Simulation summary

Within HSE06 hybrid DFT, Fr2CeAgI6 (space group Fm-3m) is found to have a sizes of the largest moments within atomic spheres (Ce) of 1.01 μB.

Ba4Ga4SnSe12 (space group P-421c) was studied in r2SCAN and r2SCAN+rVV10, where its electronic permittivity equals 6.00, its ionic permittivity equals 5.38, its refractive index equals 2.45, its birefringence equals 0.070, its reflectance below the gap equals 0.177 and its electronic polarisability equals 90.3 Å³ per formula unit.

Within Stillinger-Weber (force field), Zn3HgSe4 (space group Cm) is found to have a transverse speed of sound in a polycrystal of 2.104 km/s and an elastic Debye temperature of 243.2 K.

TlCoVCl6 (space group C2) was studied in r2SCAN+U+rVV10, where its mean Bader basin volume (Tl) equals 32.6 Å³, its mean Bader basin volume (Co) equals 10.5 Å³, its mean Bader basin volume (V) equals 9.4 Å³ and its mean Bader basin volume (Cl) equals 29.5 Å³.

Within r2SCAN shifted to the HSE06 gap, CsRbMgPb (space group P21/m) is found to have a refractive index at 589 nm (at 52° from a) of 2.48, a refractive index at 589 nm (along b) of 2.90 and a refractive index at 589 nm (at 36° from c) of 2.28.

FeCo3Pd2 (space group P2/m) was studied in r2SCAN meta-GGA (remark: without LO-TO splitting), where its top optical phonon equals 284 cm⁻¹.

Within r2SCAN+U+rVV10 shifted to the HSE06 gap, CsCd2VCl8 (space group P-1) is found to have a refractive index at long wavelengths of 1.80, an electronic permittivity of 3.26, a refractive index at 589 nm of 1.85, a birefringence at long wavelengths of 0.073, a birefringence at 589 nm of 0.090 and a Abbe number of 24.

Within r2SCAN + spin-orbit coupling, electrons as charge carriers in hexagonal YGaO3 (space group P63cm) is found to have a Seebeck coefficient at 300 K (doping 1e+18 per cm³) of -376 μV/K, a Seebeck coefficient at 300 K (doping 1e+19 per cm³) of -186 μV/K and a Seebeck coefficient at 300 K (doping 1e+20 per cm³) of -58 μV/K.

LiTlTe2 (space group I-42d) was studied in r2SCAN+rVV10, where its energy above hull equals 67 meV/atom, its cohesive energy equals 2.76 eV/atom, its density equals 5.76 g/cm³ and its formation energy with spin-orbit coupling equals -0.515 eV/atom.

Within r2SCAN meta-GGA, a K_Ba center in BaPtGaSn2 (space group I4mm) (1 in 5) is found to have a substitution energy of 1.88 eV.

Ti2NiSi2 (space group C2/m) was studied in r2SCAN meta-GGA, where its plasma frequency equals 2.35 eV, its rms Fermi velocity equals 2.04 ×10⁵ m/s, its resistivity times mean free path equals 20.4 ×10⁻¹⁶ Ω m², its lowest plasma frequency equals 2.13 eV, its highest plasma frequency equals 2.62 eV and its resistivity times mean free path along best axis equals 17.4 ×10⁻¹⁶ Ω m².

A neutral Y vacancy in YRh7 (space group Fm-3m) (32-atom cell) was studied in DFT (PBEsol), where its density of states within about 0.4 eV of the Fermi level equals 1.138 states/eV per atom.

Sc2V2O7(010) surface (space group P-1) (O termination above O, Sc, V, O and O) was studied in r2SCAN+U, where its moment within spheres of topmost atoms (V) equals 0.76 μB.

ZrCl3 (space group C2/m) was studied in r2SCAN+rVV10, where its highest phonon frequency equals 368 cm-1, its highest longitudinal phonon frequency at gamma equals 366 cm-1, its mean phonon frequency equals 186 cm-1, its Debye temperature of the mean phonon frequency equals 357 K, its widest phonon gap equals 19 cm-1 and its zero point energy equals 34.6 meV/atom.

Y2RuIrGe2 (space group Pmc21) was studied in r2SCAN meta-GGA, where its elastic constant (C44) equals 68.6 GPa, its elastic constant (C55) equals 74.5 GPa and its elastic constant (C66) equals 76.3 GPa.

Within r2SCAN meta-GGA, Ti2NbZn2 (space group P-1) is found to have a field gradient Vzz (Nb) of -2.46 ×10²¹ V/m², a field gradient's asymmetry (Nb) of 0.23, a quadrupole coupling size (Nb) of 19.1 MHz and a highest NQR line (Nb) of 3.16 MHz.

Na2BeGeSeS3 (space group P1) was studied in DFT (PBEsol), where its calculated band gap equals 2.54 eV.

MgAgAl (space group Cmcm) was studied in PET-OMAD-S (machine-learned potential), where its lowest optical phonon at the zone centre (negative if imaginary) equals 69.39 cm⁻¹.

Sc3GaO6 (space group R-3) was studied in HSE06 hybrid DFT, where its calculated least direct gap equals 6.38 eV, its density equals 4.40 g/cm³ and its energy above competing phases equals 13 meV/atom.

Y2CoRu3Si4 (space group P-4m2) was studied in r2SCAN meta-GGA, where its electrons per atom (filled shells, Si 3p) equals 2.8 and its band centre from the Fermi level (filled shells, Si 3p) equals -3.61 eV.

HfZr3C2Se2 (space group P3m1) was studied in r2SCAN meta-GGA, where its energy of formation equals -1.37 eV per atom.

TiFe3Al2 (space group P4/mmm) was studied in EAM (force field), where its lowest optical phonon at the zone centre (negative if imaginary) equals 114.9 cm⁻¹.

Within r2SCAN meta-GGA, L21 Co2TaAl is found to have a density of 10.42 g/cm³, an energy above competing phases of -102 meV/atom, a cohesive energy of 5.75 eV/atom and a states at Fermi level of 0.19 per eV per atom.

The (100) surface of MgZr2Ag (space group P4/mmm) was studied in r2SCAN meta-GGA, where its surface energy equals 1.39 J/m².